With r²SCAN+rVV10, we obtain for La6GeAs2Te3 [C2/m] a states at the Fermi level per eV per atom of its element (La 5d) of 0.59, a states at the Fermi level per eV per atom of its element (La 4f) of 0.079, a states at the Fermi level per eV per atom of its element (Ge 4s) of 0.002, a states at the Fermi level per eV per atom of its element (Ge 4p) of 0.12, a states at the Fermi level per eV per atom of its element (As 4s) of 0.002 and a states at the Fermi level per eV per atom of its element (As 4p) of 0.058.